{"formula": "Ti3Ir", "sg": "Fm-3m, cubic", "xc": "DFT-r2SCAN", "unit cell volume (16 atoms) [Å³]": 250.1}
{"formula": "SnPb2O6", "sg": "C2/m, monoclinic", "xc": "WC", "unit cell volume (Z = 2) [Å³]": 229.5}
{"formula": "Ti2NiAl8", "sg": "P4/mmm, tetragonal", "xc": "DFT (LDA)", "unit cell volume [Å³]": 163.1, "number of formula units Z": 1}
{"formula": "Ni3In2", "sg": "P-3m1, trigonal", "xc": "DFT-PBEsol", "unit cell volume [Å³]": 76.23, "number of atoms in the cell": 5, "volume per atom [Å³]": 15.25}
{"formula": "ZrNbO4F", "sg": "Pmma", "xc": "DFT-HSE06", "unit cell volume [Å³]": 181.9, "number of formula units Z": 2}
{"formula": "LaY3Cu2", "sg": "P4/mmm, tetragonal", "xc": "DFT-r2SCAN", "unit cell volume [Å³]": 153.8, "number of formula units Z": 1}
{"formula": "Nd3InN", "sg": "Pm-3m", "xc": "DFT-r2SCAN", "unit cell volume (Z = 1) [Å³]": 130.1}
{"formula": "La3Pt7Si4", "sg": "C2/m, monoclinic", "xc": "DFT-r2SCAN", "unit cell volume (Z = 2) [Å³]": 517.7}
{"formula": "ZnMoF6", "sg": "I4/mmm, tetragonal", "xc": "DFT-r2SCAN", "unit cell volume [Å³]": 250.2, "number of atoms in the cell": 16}
{"formula": "YNi2Si2", "sg": "I4/mmm, tetragonal", "xc": "DFT-r2SCAN", "unit cell volume [Å³]": 147.9, "number of atoms in the cell": 10}
{"formula": "RuRhInSn", "sg": "F-43m, cubic", "xc": "DFT-r2SCAN", "unit cell volume (16 atoms) [Å³]": 263.9, "volume per atom [Å³]": 16.49}
{"formula": "Ca4GeN4", "sg": "I-4, tetragonal", "xc": "r²SCANh", "unit cell volume (18 atoms) [Å³]": 345.6, "volume per atom [Å³]": 19.20}